DFT results

* CrFe2Rh (space group Pmm2, No. 25): DFT-r2SCAN magnetic moment 0.77 μ_B/atom
* TiO2(CO2) (space group C2): r²SCAN+rVV10 magnetic moment 0.00 μ_B/atom